DFT results

crystal & space group & theory & result \\
\hline
Zn$_{2}$NCl & P3m1 & PET-OMAD-S+D3(BJ) (machine-learned potential) & conventional cell volume (4 atoms) 62.78 Å³; volume per atom 15.70 Å³ \\
ordered CdSe$_{0.6}$Te$_{0.4}$ & I-4m2 & DFT (PBEsol) & conventional cell volume (20 atoms) 608.9 Å³; volume per atom 30.45 Å³ \\
Au$_{5}$Cu & P4/mmm & hybrid DFT (HSE06) & conventional cell volume (6 atoms) 99.94 Å³ \\
ZnAl$_{2}$SnN$_{4}$ & I-42m & r2SCAN+SOC & conventional cell volume (16 atoms) 189.3 Å³ \\
Mn$_{16}$Ge$_{3}$SbTe$_{8}$ & Cmmm & DFT (r2SCAN) & conventional cell volume 1416 Å³; number of atoms in the cell 56 \\
CoPdZrSi$_{2}$ & F222 & DFT (PBEsol) & conventional cell volume (60 atoms) 858.0 Å³ \\
Sn$_{2}$FeH$_{6}$ & Fm-3m & MACE-MPA-0 (machine-learned potential) & conventional cell volume (36 atoms) 380.9 Å³; volume per atom 10.58 Å³ \\
La$_{2}$OS$_{2}$ & Ibam & hybrid DFT (HSE06) & conventional cell volume 448.8 Å³; number of formula units Z 4 \\